| crystal | space group | method | result |
|---|---|---|---|
| cubic HfCoCuIn intermetallic | No. 216 | DFT-r2SCAN | shortest Co–In bond length 2.74 Å; shortest Hf–Co bond length 2.74 Å; shortest Hf–Cu bond length 2.74 Å |
| monoclinic Y4Rh intermetallic | No. 6 | DFT-r2SCAN | shortest Y–Rh bond length 2.73 Å |
| monoclinic Rb5SbO5 | No. 15 | DFT-r2SCAN | shortest Sb–O bond length 1.96 Å; shortest Rb–O bond length 2.70 Å |
| monoclinic AgAuTeSe3 | No. 11 | r2SCAN+rVV10 | NN Se–Se separation 2.42 Å; shortest Au–Se bond length 2.51 Å; shortest Ag–Se bond length 2.56 Å; shortest Au–Te bond length 2.66 Å |
| CsLuGeSe3 | P21/m | r2SCAN+rVV10 | shortest Ge–Se bond length 2.44 Å; shortest Lu–Se bond length 2.76 Å; shortest Cs–Se bond length 3.58 Å |
| tetragonal barium lead bromide (Ba4PbBr3) | No. 139 | r2SCAN+rVV10 | shortest Ba–Pb bond length 3.37 Å; shortest Ba–Br bond length 3.38 Å |
| Y3Ir2PtSn3 | P-62m | DFT-r2SCAN | shortest Ir–Sn bond length 2.79 Å; shortest Pt–Sn bond length 2.79 Å; shortest Y–Ir bond length 3.01 Å |
| tetragonal Hf3Mn2Al intermetallic | No. 123 | DFT-r2SCAN | shortest Hf–Mn bond length 2.66 Å; shortest Hf–Al bond length 2.90 Å |
| tetragonal Bi2Cu2ScO4S2 | No. 139 | r2SCAN+rVV10 | shortest Bi–O bond length 2.20 Å; shortest Sc–O bond length 2.26 Å; shortest Cu–S bond length 2.33 Å |
| C12H18Cl3NO2Si2Ti | P-1 | r2SCAN+rVV10 | shortest H–C bond length 1.08 Å; shortest C–O bond length 1.35 Å; NN C–C separation 1.36 Å; shortest N–Si bond length 1.77 Å; shortest N–Ti bond length 1.84 Å; shortest Ti–Cl bond length 2.21 Å |
| TiFeZn4 | F-43m | DFT-r2SCAN | NN Zn–Zn separation 2.45 Å; shortest Fe–Zn bond length 2.88 Å; shortest Ti–Zn bond length 2.88 Å |
| orthorhombic calcium niobium nitride (Ca2NbN3) | No. 64 | DFT-r2SCAN | shortest Nb–N bond length 1.89 Å; shortest Ca–N bond length 2.37 Å |
| monoclinic Y6GeSb3Se2 | No. 12 | r2SCAN+rVV10 | shortest Y–Ge bond length 2.90 Å; shortest Y–Se bond length 2.97 Å; shortest Y–Sb bond length 3.02 Å |
| trigonal Sc2MgAg3 intermetallic | No. 164 | DFT-r2SCAN | shortest Mg–Ag bond length 2.90 Å; shortest Sc–Ag bond length 2.90 Å |
| orthorhombic francium copper thorium telluride (FrCuThTe3) | No. 63 | r2SCAN+rVV10 | shortest Cu–Te bond length 2.64 Å; shortest Th–Te bond length 3.08 Å; shortest Fr–Te bond length 3.84 Å |
| hexagonal Ca5Ga5Sn intermetallic | No. 187 | DFT-r2SCAN | NN Ga–Ga separation 2.63 Å; shortest Ca–Ga bond length 3.00 Å; shortest Ca–Sn bond length 3.18 Å |
| triclinic C19H16ClNO2 | No. 2 | r2SCAN+rVV10 | shortest C–H bond length 1.08 Å; shortest C–O bond length 1.22 Å; shortest C–N bond length 1.31 Å; NN C–C separation 1.37 Å; shortest C–Cl bond length 1.74 Å |
| orthorhombic barium gadolinium copper selenide (BaGdCuSe3) | No. 63 | r2SCAN+rVV10 | shortest Cu–Se bond length 2.45 Å; shortest Gd–Se bond length 2.83 Å; shortest Ba–Se bond length 3.23 Å |
| tetragonal Y3Ru2In intermetallic | No. 123 | DFT-r2SCAN | shortest Y–Ru bond length 2.91 Å; shortest Y–In bond length 3.28 Å |
| Fr4CrS4 | P42/nmc | r2SCAN+rVV10 | shortest Cr–S bond length 2.20 Å; shortest Fr–S bond length 3.56 Å |
| orthorhombic barium aluminum plutonium sulfide (Ba2AlPuS5) | No. 36 | r2SCAN+rVV10 | shortest Al–S bond length 2.20 Å; shortest Pu–S bond length 2.68 Å; shortest Ba–S bond length 3.11 Å |
| orthorhombic La2Pt8Sn intermetallic | No. 38 | DFT-r2SCAN | shortest Pt–Sn bond length 2.47 Å; NN Pt–Pt separation 2.66 Å; shortest La–Pt bond length 3.03 Å |
| tetragonal PtAu4 intermetallic | No. 87 | DFT-r2SCAN | NN Au–Au separation 2.87 Å; shortest Pt–Au bond length 2.88 Å |
| orthorhombic barium aluminum germanide (Ba4Al3Ge) | No. 25 | DFT-r2SCAN | NN Al–Al separation 2.69 Å; shortest Al–Ge bond length 2.71 Å; shortest Ba–Al bond length 3.51 Å |